Na₃MgF₆ in No. 148 by r2SCAN meta-GGA => E_f -2.85 eV per atom